{"formula": "CuAgSe3", "sg": "C2/c, no. 15", "xc": "DFT-r2SCAN", "average volume of silver atoms by Bader partitioning [Å^3]": 20.9, "average volume of copper atoms by Bader partitioning [Å^3]": 14.4, "average volume of selenium atoms by Bader partitioning [Å^3]": 26.0}
{"formula": "a-Zr0.1818Al0.1818O0.6364", "case": "point defect W_Zr, mean over sites", "xc": "DFT-HSE06", "remark": "this method missed its lab check; a learned potential made the glass; only 3 of 6 sites gave a value; often inside a band", "vertical charge transition level above the VBM, charge 0 to -1 [eV]": 5.54, "vertical defect level below E_c, charge state 0 to -1 [eV]": -0.19}
{"formula": "GeI2/PbFI van der Waals heterostructure", "xc": "r2SCAN+rVV10", "interfacial binding energy (E_b) [meV/Å^2]": 9.66, "vdW gap width [Å]": 3.79, "dipole-induced potential step at the interface [eV]": 0.00604}
{"formula": "gillespite II (FeBaSi4O10)", "case": "at 300 K", "xc": "r2SCAN+U", "cubic force at classical thermal amplitudes (% of harmonic)": 13}
{"formula": "In3BP3Sb", "sg": "Amm2, no. 38", "xc": "PET-OMat-S (machine-learned potential)", "mean atomic volume [Å³/atom]": 24.3}
{"formula": "ZnMg2Ca2", "sg": "C2/c, no. 15", "xc": "DFT-r2SCAN", "absolute value of the nuclear quadrupole coupling constant of magnesium [MHz]": 3.37, "highest NQR transition frequency for Mg [MHz]": 0.929, "V_zz at the Zn nucleus [×10²¹ V/m²]": -2.42, "Zn quadrupolar asymmetry parameter η_Q": 0.01, "absolute value of the nuclear quadrupole coupling constant of zinc [MHz]": 7.15, "highest NQR transition frequency for Zn [MHz]": 2.15}
{"formula": "Mg2IrBi", "sg": "P4/mmm", "xc": "DFT-r2SCAN", "orbital-resolved DOS at E_F for Ir 5d (eV⁻¹ per Ir atom)": 0.33, "orbital-resolved DOS at E_F for Bi 6s (eV⁻¹ per Bi atom)": 0.040, "orbital-resolved DOS at E_F for Bi 6p (eV⁻¹ per Bi atom)": 0.52}
{"formula": "Zn5Ti4", "sg": "I4/mmm, no. 139", "xc": "DFT-r2SCAN", "V_zz at the Ti nucleus [×10²¹ V/m²]": 2.48, "Ti quadrupolar asymmetry parameter η_Q": 0.67, "absolute value of the nuclear quadrupole coupling constant of titanium [MHz]": 14.8, "highest NQR transition frequency for Ti [MHz]": 3.03}
{"formula": "ZnAuPt", "sg": "Amm2, no. 38", "xc": "DFT-r2SCAN", "⟨q_Bader⟩(Pt) [e]": -0.44, "⟨q_Bader⟩(Au) [e]": -0.27, "⟨q_Bader⟩(Zn) [e]": 0.70}
{"formula": "Al2BP2As", "sg": "I-4m2", "case": "-1% uniaxial strain along [100]", "xc": "M08-SO", "theoretical band-gap energy [eV]": 3.60}
{"formula": "CaY3S4", "sg": "Pmmm", "xc": "DFT-r2SCAN", "theoretical band-gap energy [eV]": 0.00}
{"formula": "Ca5S4Se", "sg": "C2/m, no. 12", "xc": "HSE12s", "theoretical lowest direct band-gap energy E_dir [eV]": 3.760}
{"formula": "NiYSrO4", "sg": "I4mm, no. 107", "xc": "DFT-r2SCAN", "Weiss constant θ [K]": 688}
{"formula": "InCl3", "sg": "C2/m, no. 12", "case": "at 600 K", "xc": "r2SCAN+rVV10", "median phonon MFP for thermal transport [nm]": 10, "median phonon group velocity (heat-carrying modes) [km s⁻¹]": 1.8, "median relaxation time τ of the heat carriers [ps]": 5.2}
{"formula": "NpK4O5", "sg": "P-1, no. 2", "xc": "DFT-r2SCAN", "mean atomic volume [Å³/atom]": 17.7}
{"formula": "(110)-oriented AlLiRb2H6 surface", "sg": "Fm-3m, no. 225", "case": "5.6 Å film", "xc": "r2SCAN+D4+SOC", "surface ionisation energy [eV]": 4.22}
{"formula": "B-phase VO2", "xc": "r2SCAN, from the optical spectrum", "free-carrier plasma energy [eV]": 1.51}
{"formula": "SnAg2SrSe2S2", "sg": "C2, no. 5", "xc": "r2SCAN+rVV10 shifted to the HSE06 gap", "refractive index for 589 nm light polarised parallel to the b-axis": 2.68, "RI at 589 nm (vibration direction 10° from a)": 2.99, "n at 589 nm along the indicatrix axis 33° from the crystallographic c axis": 3.09}
{"formula": "BaPtInSn2", "sg": "Imm2", "xc": "DFT-r2SCAN", "orbital-resolved DOS at E_F for Ba 5d (eV⁻¹ per Ba atom)": 0.37, "orbital-resolved DOS at E_F for Pt 5d (eV⁻¹ per Pt atom)": 0.21, "orbital-resolved DOS at E_F for In 5s (eV⁻¹ per In atom)": 0.12, "orbital-resolved DOS at E_F for In 5p (eV⁻¹ per In atom)": 0.35, "orbital-resolved DOS at E_F for Sn 5s (eV⁻¹ per Sn atom)": 0.057, "orbital-resolved DOS at E_F for Sn 5p (eV⁻¹ per Sn atom)": 0.39}
{"formula": "NbRhGe", "sg": "F-43m", "case": "As on Ge's site, in the growth that favours it most", "xc": "r2SCAN with HSE06 band edges", "remark": "further charges may be stable", "defect formation energy at the valence band maximum (q = +1) [eV]": -0.89, "defect formation energy at the valence band maximum (q = 0) [eV]": 0.45}
{"formula": "PtNi3Mg3O8", "sg": "R-3m, no. 166", "xc": "DFT-HSE06", "max abs(m) in Ni atomic spheres [Bohr magnetons]": 1.72, "max abs(m) in O atomic spheres [Bohr magnetons]": 0.12}
{"formula": "1L SnO supported on PdBi2", "xc": "r2SCAN+rVV10", "work of adhesion W_adh for rigid separation [J m⁻²]": 0.258, "height of the monolayer above the substrate surface [Å]": 3.739, "contact work function [eV]": 3.802, "E_vac(with sheet) − E_vac(without sheet) [eV]": -0.115}
{"formula": "PuCrCdO6", "sg": "P-31c, no. 163", "xc": "DFT-r2SCAN", "theoretical E_g^dir [eV]": 0.40, "theoretical SOC-corrected band gap [eV]": 0.28}
{"formula": "InCa2SrO", "sg": "P4/mmm, no. 123", "xc": "r2SCAN+rVV10", "V_zz at the O nucleus [×10²¹ V/m²]": -0.43, "O quadrupolar asymmetry parameter η_Q": 0.00, "absolute value of the nuclear quadrupole coupling constant of oxygen [MHz]": 0.266, "highest NQR transition frequency for O [MHz]": 0.080}